r²SCAN+rVV10 run on Bi3S4Br (space group C2/m) finished: net moment = 0.00 μB per formula unit
RPBE run on La2RuAlO6 (space group Fm-3m) (remark: another spin order may be lower) finished: net moment = 0.62 μB per formula unit